DFT results

Task: estimate the r2SCAN result for Sc5HfC4 [C2/m].
Answer: magnetic moment 1.08 μB/formula unit

Q: What does r2SCAN give for tetragonal Nb₄SiSb₂ [I4/mcm]?
A: The net moment per formula unit is 0.00 μB.

Q: What does PBE give for tetragonal SnAlCuMn [P4mm]?
A: The total magnetic moment is 0.00 μB/formula unit.

Task: estimate the PBEsol result for La3FeAl2O9 [P4/mmm] (remark: another spin order may be lower).
Answer: magnetic moment per formula unit 2.33 μB

Task: estimate the r2SCAN result for cubic Sc₄N [I4̄3m] (remark: the magnetic order is undecided).
Answer: magnetic moment per formula unit 0.36 μB

Task: estimate the PBEsol result for Ti4CrAlN2 [P-6m2] (remark: another spin order may be lower).
Answer: total magnetic moment 2.29 μB per formula unit

Q: What does PBEsol give for cubic GaCoMnMo [F4̄3m] (remark: another spin order may be lower)?
A: The total spin moment is 0.93 μB per formula unit.

Task: estimate the r2SCAN result for tetragonal Pd₁₄MnW [P4/mmm].
Answer: magnetic moment 4.63 μB/formula unit